First-principles data

Formula & Symmetry & Functional & Result \\
\hline
TaNbO5 & Pnma & r²SCAN & mean atomic volume 17.9 Å3/atom \\
ScRuP & P-62m & r²SCAN & mean on-site force constant Φii of Sc 154 N/m; mean on-site force constant Φii of Ru 193 N/m; mean on-site force constant Φii of P 191 N/m \\